First-principles data

Compound, Symmetry, Theory, Remark, Result
Rb2InBiI6, R-3, DFT-PBEsol, -, conventional cell volume (hexagonal axes) 1392 Å³; number of formula units Z 3
K2Cu2SeTe, P4mm, DFT (r2SCAN), -, unit cell volume 150.0 Å³; number of formula units Z 1
Sc6AlN7, I4/mmm, PET-OMat-S (machine-learned potential), -, unit cell volume (28 atoms) 312.9 Å³
LiNiO6I, P312, LDA+U, -, conventional cell volume (9 atoms) 94.29 Å³; volume per atom 10.48 Å³
Ag4AuIn3, P2/m, PET-OMat-S (machine-learned potential), -, unit cell volume 160.4 Å³; number of formula units Z 1
La2RhCuSb4, P-4m2, revPBE, -, cell volume 211.0 Å³; number of formula units Z 1
HfPtTe4, C2/m, DFT (LDA), -, volume of the unit cell 322.7 Å³; number of atoms in the cell 12
K2Ra, P63/mmc, DFT (r2SCAN), -, unit cell volume (12 atoms) 902.8 Å³
PbGe9, I-4m2, DFT-PBEsol, -, unit cell volume (Z = 2) 488.9 Å³
ScIrGa5, P4/mmm, DFT (r2SCAN), -, cell volume V 118.8 Å³; number of atoms in the cell 7; volume per atom 16.98 Å³
Y4TeSeS2, P2/m, DFT (r2SCAN), -, unit-cell volume 191.0 Å³; number of formula units Z 1
Ag2CoSiTe4, I-4, DFT-PBEsol, not the ground state, unit cell volume 442.6 Å³; number of formula units Z 2
CuPt-ordered In2PAs, R3m, PBEsol+D3(BJ), -, volume of the conventional unit cell (hexagonal axes) 312.1 Å³; number of formula units Z 3
FeNi5, Pmmm, EAM (force field), -, volume of the unit cell (6 atoms) 63.84 Å³
BaPdIn, C2/m, r2SCAN+rVV10, -, cell volume (12 atoms) 342.5 Å³; volume per atom 28.54 Å³
wurtzite beryllium monoxide, P63mc, r2SCANh, -, cell volume (4 atoms) 27.20 Å³
ZnTa27WSi8N40, P-6m2, DFT (r2SCAN), -, unit-cell volume 843.9 Å³; number of atoms in the cell 77
LaRu3SiSb, P-6m2, DFT-PBEsol, -, unit cell volume (Z = 1) 108.4 Å³; volume per atom 18.06 Å³
MgZr3C, Pm-3m, DFT-PBEsol, -, volume of the conventional unit cell (Z = 1) 94.15 Å³
MgZnO2, P-4m2, DFT (r2SCAN), -, volume of the conventional unit cell 47.20 Å³; number of formula units Z 1
Ca5AlTi3TaSi5O25, P-1, hybrid DFT (HSE06), -, volume of the unit cell (80 atoms) 920.8 Å³; volume per atom 11.51 Å³
Lu2N, P63mc, PET-OMat-S (machine-learned potential), -, unit cell volume 114.3 Å³; number of formula units Z 2; volume per atom 19.06 Å³
Cd2Ga4SiP4S4, P-4, DFT (r2SCAN), -, unit cell volume (15 atoms) 323.0 Å³
ScTaMn4, P4/mmm, OFR2, doubtful, cell volume V 83.78 Å³; number of atoms in the cell 6